DFT results

crystal	space group	system	method	remark	result	lab value
Hf2Zr2O	P4/mmm	interstitial Ni	DFT-r2SCAN	-	excess volume of the cell with one added Ni atom over the pristine cell 14.5 Å3; change in total magnetic moment of the cell on adding one Ni atom 0.00 μB	-
NbTl2FrS4	No. 121	-	DFT-PBEsol	doubtful	electron effective mass 1.15 mₑ	-
Si7C	No. 8	-	GFN1-xTB (tight binding)	-	mean atomic volume 19.0 Å³/atom	-
Sn3Sb4	No. 166	-	r²SCAN+rVV10	-	calculated band gap in the presence of spin-orbit coupling 0.00 eV	-
ordered Cd0.5Hg0.5TlCl	No. 115	-	vdW-DF3-opt1	-	calculated band-gap energy 0.00 eV	-
InFe2Ti3	No. 123	-	DFT-r2SCAN	-	intraband plasma frequency 3.85 eV; RMS Fermi velocity 4.06 ×10⁵ m/s; ρ_0λ product 15.3 ×10⁻¹⁶ Ω m²; ħω_p,min 3.16 eV; plasma frequency along the direction where it is highest 4.15 eV; resistivity × MFP along the best axis 13.3 ×10⁻¹⁶ Ω m²	-
Y2IrAuC	P4/mmm	-	r²SCAN+SOC	-	electronic DOS in a window of about ±0.2 eV centered on the Fermi energy 0.278 states/eV per atom	-
beryllium aluminate	No. 227	-	DFT-r2SCAN	-	E_f -3.18 eV atom⁻¹	BeAl2O4 (Pnma): formation enthalpy = -2280 kJ/mol (298 K)
Mo4SnGeC2	P-6m2	-	DFT-r2SCAN	-	Mo 4d partial density of states at the Fermi level per eV per Mo atom 0.91; Sn 5s partial density of states at the Fermi level per eV per Sn atom 0.054; Sn 5p partial density of states at the Fermi level per eV per Sn atom 0.21; Ge 4s partial density of states at the Fermi level per eV per Ge atom 0.018; Ge 4p partial density of states at the Fermi level per eV per Ge atom 0.18; C 2p partial density of states at the Fermi level per eV per C atom 0.10	-
scheelite-type ZnCaF4	-	electrons as charge carriers	r²SCAN+SOC	-	thermopower at 300 K for a doping level of 1e+18 cm⁻³ -422 uV/K; thermopower at 300 K for a doping level of 1e+19 cm⁻³ -230 uV/K; thermopower at 300 K for a doping level of 1e+20 cm⁻³ -78 uV/K	-
Rb3GeSe3	C2/m	-	r²SCAN+rVV10	-	Rb 4p orbital occupancy per atom 6.0; barycentre of the filled part of the Rb 4p band referenced to the valence band edge E_v -10.65 eV; Ge 4s orbital occupancy per atom 1.3; barycentre of the filled part of the Ge 4s band referenced to the valence band edge E_v -8.67 eV; Ge 4p orbital occupancy per atom 2.4; Se 4p orbital occupancy per atom 4.9	-
ordered Ba0.5Sr0.5Pt4B	No. 191	-	r²SCAN+D3(BJ)	-	electronic DOS in a window of about ±0.4 eV centered on the Fermi energy 0.480 states/eV per atom	-